r2SCAN+U gives Cu4Fe2O5 [C2] a total magnetization per formula unit of 0.00 μB. DFT (r2SCAN) predicts that CaTe2 [Pa-3] has a total spin moment per formula unit of 0.00 μB. DFT (r2SCAN) gives ScCuSi2As4 [I-4] a magnetic moment of 0.00 μB per formula unit. PBE+U gives KFeVF6 [Imma] a net moment of 0.00 μB/formula unit.